We ran r2SCAN+rVV10 on MnMgTe2 (P-4m2, No. 115) and found that its density is 4.32 g/cm3, its energy relative to the most stable decomposition products is 19 meV/atom and its E_coh is 3.35 eV/atom.
We ran r2SCAN+rVV10 on In2S3 (C2/m) and found that its b-axis electron effective mass is 0.19 m0, its effective electron mass at 14° to the c direction is 0.21 m0 and its conduction-band effective mass 14° off the bc-plane normal is 0.28 m0.
When Au2BaF8 (I-4, No. 82) is calculated with r2SCAN, the calculated lowest direct bandgap including spin-orbit interaction is 2.89 eV.
When AlNb3C2 (P63/mmc, No. 194) is calculated with r2SCAN, the temperature coefficient of resistivity at room temperature is 0.46 % per K, the ρ(77 K) is 5.2 μΩ·cm, the ρ_wire (8 nm, 300 K, best of three axes) is 81 μΩ·cm, the electronic mean free path λ at room temperature weighted by contribution to the current is 6.3 nm, the Drude relaxation time at room temperature is 15 fs and the electronic contribution to the thermal conductivity at room temperature (Wiedemann–Franz law) is 13 W/(m K).
We ran r2SCAN on InSc3CN (P-3m1, No. 164) and found that its Sc 3d partial density of states at the Fermi level per eV per Sc atom is 0.46, its In 5s partial density of states at the Fermi level per eV per In atom is 0.11, its In 5p partial density of states at the Fermi level per eV per In atom is 0.59, its C 2p partial density of states at the Fermi level per eV per C atom is 0.58 and its N 2p partial density of states at the Fermi level per eV per N atom is 0.031.
We ran r2SCAN+U on Ba2MnTeO6 (Fm-3m) and found that its net magnetization is 0.00 μB per atom.
When Ir2Rh9Co (P4/mmm, No. 123) is calculated with r2SCAN+SOC, the orbital moment μ_L of Co for spins parallel to the c axis is 0.059 Bohr magnetons and the orbital moment μ_L of Co for spins parallel to the a axis is 0.068 Bohr magnetons.
When ZrN (100) on a MgF2 (100) substrate is calculated with r2SCAN+rVV10, the minimum atom–atom distance between film and substrate is 2.28 Å and the potential step due to the interface dipole is -1.34 eV.